Calculated properties

Ca2LaAu3 (Cmmm); r2SCAN meta-GGA; field gradient Vzz (Ca): -0.20 ×10²¹ V/m²; field gradient's asymmetry (Ca): 0.47; quadrupole coupling size (Ca): 0.201 MHz; highest NQR line (Ca): 0.042 MHz; field gradient Vzz (La): 3.79 ×10²¹ V/m²; field gradient's asymmetry (La): 0.02